formula  space group  case  functional  remark  work function φ [eV]
tetragonal NiPd$_5$ (101)  P4/mmm  film thickness 10.6 Å  DFT (LDA)  -  5.18
tetragonal CoPt$_2$ (110)  I4$_1$/amd  film thickness 4.0 Å  DFT-PBEsol  -  4.99
cubic Nb$_2$SnTi (110)  F-43m  film thickness 4.6 Å  DFT (r2SCAN)  -  4.22
tetragonal Ge$_2$Ni$_2$Yb (101)  I4/mmm  outermost layer a half-occupied layer of Yb, subsurface Ni  DFT (r2SCAN)  -  3.41
trigonal AuBi$_2$Ni (0001)  P-3m1  outermost layer a half-occupied layer of Au, subsurface Bi  DFT (r2SCAN)  -  4.44
monoclinic AsBi$_3$Se$_3$ (010)  P2$_1$/m  film thickness 6.3 Å  DFT-PBEsol  -  4.68
monoclinic Ge$_3$Te$_4$ (010)  C2/m  film thickness 9.9 Å  DFT (r2SCAN)  doubtful: the cells may differ in a second way, such as a distortion that only some of them made, so their differences needn't come from the stated change  4.78
rhombohedral Cu$_2$MnS$_8$Ti$_3$ (10-11)  R-3m  outermost layer Cu, subsurface 4 S  DFT (r2SCAN)  -  5.84
hexagonal LaPdSn (10-10)  P-62m  outermost layer a half-occupied layer of LaPdSn, subsurface Sn  DFT (r2SCAN)  -  3.66
rhombohedral Au$_3$Mg$_4$Pd (0001)  R-3m  outermost layer Mg, subsurface Au and Mg  DFT (r2SCAN)  -  3.37
rhombohedral Al$_4$CuPd$_3$ (01-12)  R3  outermost layer Al (out of PdAl), subsurface Cu  DFT (r2SCAN)  -  4.51
At$_2$Cd  -  neutral At vacancy ($\mathrm{V_{At}}$) in a sheet, 36 atoms per supercell  TASK  -  3.07